DFT results

Sr2Pt4Sn3Ge in P-4m2 was studied in r2SCAN, where its main component V_zz of the EFG tensor at Sr equals 0.65 ×10²¹ V/m², its EFG asymmetry parameter η at the Sr site equals 0.52, its magnitude of e²qQ/h at the Sr site equals 4.83 MHz, its highest Sr NQR frequency equals 0.787 MHz, its main component V_zz of the EFG tensor at Ge equals -6.29 ×10²¹ V/m² and its EFG asymmetry parameter η at the Ge site equals 0.00.
Within HSE06, ordered AlAs0.5Sb0.5 in P-4m2, #115 (+2.4% biaxial strain in the (001) plane, other dimensions held) is found to have a calculated bandgap energy of 1.31 eV.
Within r2SCAN, a neutral Ti-on-Sn antisite in Ti2NbSn in P4/mmm, #123 (32-atom cell) is found to have an average outward relaxation of the first-neighbor shell around the defect of -0.024 angstrom and a largest host-atom relaxation distance of 0.055 angstrom.
Within r2SCAN+rVV10, PtSnSe4 in P2/m, #10 (at 600 K) is found to have a κ-weighted median phonon group velocity for transport along the least conductive direction of 0.86 km s⁻¹ and a median heat-carrier lifetime in the least thermally conductive direction of 27 ps.
Ni16CoSi7O32 in Cm was studied in r2SCAN+U, where its magnetic moment per atom equals 0.00 μB/atom.
La3N2 in R-3m was studied in r2SCAN+rVV10, where its La 5d electron count per atom (filled states) equals 1.7, its normalized first moment of the occupied La 5d projected density of states about E_F equals -2.31 eV, its La 4f electron count per atom (filled states) equals 0.2, its normalized first moment of the occupied La 4f projected density of states about E_F equals -2.44 eV, its N 2p electron count per atom (filled states) equals 3.9 and its normalized first moment of the occupied N 2p projected density of states about E_F equals -3.24 eV.
Within r2SCAN, TiNbPt2 in Cmmm, #65 is found to have a bulk elastic modulus of 227 GPa.
Within PBEsol+DMFT, B2 MnPd in Pm-3m, #221 (+2.4% biaxial strain in the (001) plane) (remark: not the ground state) is found to have a largest paramagnetic-state d-shell local moment at long times of 3.942 Bohr magnetons and a largest instantaneous d-shell magnetic moment of 4.024 Bohr magnetons.
AlAmTeO6 in P-31c was studied in r2SCAN, where its saturation magnetization equals 0.62 T.
Within r2SCAN, ZrSn2 in Fddd, #70 is found to have a resistivity at 300 K with current parallel to a of 14 μΩ·cm, a b-axis resistivity at 300 K of 17 μΩ·cm and a resistivity ρ_c at T = 300 K of 16 μΩ·cm.
Within HSE06 + spin-orbit coupling, electrons as charge carriers in Bi2GeS4 in R-3m, #166 is found to have a thermoelectric power (TEP) at 600 K with doping of 1e+18 per cubic centimetre of -456 μV/K, a thermoelectric power (TEP) at 600 K with doping of 1e+19 per cubic centimetre of -267 μV/K and a thermoelectric power (TEP) at 600 K with doping of 1e+20 per cubic centimetre of -107 μV/K.
NpBeP in P63/mmc was studied in r2SCAN, where its magnetic moment per atom equals 0.00 μB/atom.
Cmc21 WP2(010) on R-3m AgScO2(01-12) was studied in r2SCAN+rVV10 (remark: this method failed a lab check: work of separation), where its work of separation (WoS) equals 0.74 J/m².
KYSe2 in R-3m was studied in r2SCAN+rVV10, where its electron DOS effective mass equals 1.4 m_e, its 300 K effective density of conduction-band states N_C equals 4.2e+19 cm⁻³, its energy of the next conduction band above the lowest one equals 2.21 eV, its effective mass of a hole (m*_h) equals 0.72 m_e, its hole density-of-states effective mass equals 1.4 m_e and its VB effective density of states at 300 K equals 4.1e+19 cm⁻³.
Within r2SCAN, Y2PdAg3 in Pmm2, #25 is found to have a formation energy per atom of -0.40 eV per atom.
Hf5Al3N in P63/mcm, #193 was studied in r2SCAN, where its total DOS at the Fermi energy calculated with SOC equals 0.57 per eV per atom and its cohesive energy E_c including the spin-orbit interaction equals 5.82 eV per atom.
Within MACE-MPA-0 (machine-learned potential), Sc3Cu2Zn in P4/mmm, #123 (-1% uniaxial strain along [110]) is found to have a lowest Γ-point phonon frequency excluding acoustic modes (imaginary reported as negative) of 89.51 cm^-1.
Eu2BiInO7 in Imma, #74 was studied in r2SCAN, where its distance between the nearest bismuth and oxygen atoms equals 2.08 angstrom, its distance between the nearest indium and oxygen atoms equals 2.15 angstrom and its distance between the nearest europium and oxygen atoms equals 2.27 angstrom.
Sn4OSe3 in Pmn21, #31 was studied in r2SCAN+rVV10, where its E_hull equals 124 meV/atom, its cohesive energy per atom equals 3.70 eV per atom, its mass density equals 5.54 g/cm³ and its spin-orbit-corrected formation energy per atom equals -0.592 eV per atom.
Within r2SCAN, Ba2In2Ge in C2/m, #12 is found to have an average volume per atom of 35.4 Å³/atom.
Pd3Zn2Al in P-3m1, #164 was studied in r2SCAN, where its spectral extent of optical hyperbolicity equals 0.00 eV and its interband ε_2 averaged over 800–2500 nm equals 8.2.
Cs3AgI2 in P-3m1, #164 was studied in the RPA on the volume (on r2SCAN's orbitals), where its RPA atomic volume equals 45.54 Å³/atom.
Sc3Ru3SiAs2 in P-62m, #189 was studied in r2SCAN, where its unscreened Drude ħω_p equals 3.73 eV, its minimum unscreened plasma energy over polarizations equals 1.07 eV, its lowest bulk plasmon energy equals 19.56 eV, its solar absorptivity of the opaque material equals 48 %, its daylight transmission at 10 nm thickness equals 23 % and its spectral extent of optical hyperbolicity equals 1.01 eV.
Electrons as charge carriers in Bi2O(SO4)2 in P-1, #2 was studied in r2SCAN + spin-orbit coupling (remark: The electrons are so heavy that they may hop rather than move in bands, which the calculation assumes), where its (S²σ/τ)_max at T = 300 K equals 2.2 ×10¹⁰ W/(m K² s), its (S²σ/τ)_max at T = 600 K equals 2.2 ×10¹⁰ W/(m K² s) and its (S²σ/τ)_max at T = 900 K equals 2.0 ×10¹⁰ W/(m K² s).
Ni3Pt2Si2 in C2/m was studied in r2SCAN (remark: metallic, and in good metals electrons carry most of the heat), where its B/G equals 3.28, its longitudinal sound velocity equals 5.13 km s⁻¹, its shear-wave speed c_s equals 2.39 km s⁻¹, its average elastic wave velocity v_m equals 2.69 km s⁻¹, its θ_D equals 347 K and its lower limit of lattice thermal conductivity equals 1.0 W m⁻¹ K⁻¹.
Sr2Pb2CuFeO6 in Pnc2, #30 was studied in r2SCAN+U, where its pressure derivative of the band gap equals -59.5 meV/GPa, its calculated volume deformation potential of the band gap a_V equals 4.93 eV, its normalized volume derivative of the magnetic moment, (V/M)(dM/dV) equals 0.14 and its modulus of hydrostatic compression equals 82.9 GPa.
Within r2SCAN, tetracalcium phosphate (Ca4O(PO4)2) (remark: signs depend on the cell's orientation) is found to have a Pockels coefficient r41 of 0.50 pm/V, a Pockels coefficient r22 of -0.46 pm/V, a Pockels coefficient r43 of -0.26 pm/V, a Pockels coefficient r61 of 0.14 pm/V, a Pockels coefficient r12 of 0.11 pm/V and a Pockels coefficient r63 of 0.03 pm/V.
Within r2SCAN, Na2Hg(CO3)2 in R-3, #148 is found to have a stiffness coefficient c15 of -1.7 GPa.
Within r2SCAN, LuMnSi in Pnma, #62 is found to have an interband imaginary permittivity ε″ at 3 eV of 10 and an interband imaginary permittivity ε″ at 5 eV of 8.0.
Holes in TaMnFeGe in F-43m, #216 was studied in HSE06 + spin-orbit coupling, where its maximum PF/τ at 300 K with a Seebeck coefficient of at least 100 μV/K in magnitude equals 9.7 ×10¹⁰ W/(m K² s).
A vacant Mg site in ordered Mg0.25Cd0.75O in P-43m, #215 (in the growth that favours it most) was studied in r2SCAN with HSE06 band edges (remark: further charges may be stable), where its formation energy (charge +3, Fermi level at VBM) equals 2.40 eV, its formation energy (charge +2, Fermi level at VBM) equals 2.82 eV, its formation energy (charge +1, Fermi level at VBM) equals 3.71 eV, its formation energy (charge 0, Fermi level at VBM) equals 4.94 eV, its formation energy (charge -1, Fermi level at VBM) equals 6.41 eV and its formation energy (charge -2, Fermi level at VBM) equals 7.17 eV.
SrScIn2 in Pmma was studied in r2SCAN, where its formation energy per atom equals -0.52 eV per atom.